| Formula | Space group | Method | Result |
|---|---|---|---|
| CsAsF6 | R-3 | LDA | cell volume (hexagonal axes) 354.2 Å³; number of atoms in the cell 24; volume per atom 14.76 Å³ |
| Zr3Sb | I-4 | revTPSS | cell volume 729.0 Å³; number of atoms in the cell 32 |
| AsGa₂N | No. 156 | PET-OMAD-S (machine-learned potential) | cell volume (4 atoms) 66.58 Å³ |
| AuBi₁₂O₂₈Ta₃ | No. 1 | HSE06 | cell volume 665.7 Å³; number of atoms in the cell 44 |
| TaWS2Se2 | P3m1 | PBE+D3(BJ) | cell volume 115.6 Å³; number of atoms in the cell 6; volume per atom 19.26 Å³ |
| C₃N₆Sc₂ | No. 155 | r²SCAN | cell volume (hexagonal axes, 33 atoms) 450.5 Å³ |
| Cu₃Mg₃S₄Te₂ | No. 156 | MS0 | cell volume 269.4 Å³; number of formula units Z 1 |
| epsilon-bismuth sesquioxide | - | r²SCAN | cell volume (20 atoms) 361.5 Å³ |
| BiIn₂Sb | No. 115 | r²SCAN+rVV10 | cell volume 144.8 Å³; number of formula units Z 1 |
| BaCa2Si3O9 | P-1 | HSE06 | cell volume (Z = 2) 402.0 Å³ |
| CsCdScS3 | R3m | r²SCAN | cell volume (hexagonal axes) 465.3 Å³; number of atoms in the cell 18; volume per atom 25.85 Å³ |
| HgSe₄TeZn₄ | No. 160 | PBEsol | cell volume (hexagonal axes) 739.1 Å³; number of formula units Z 3 |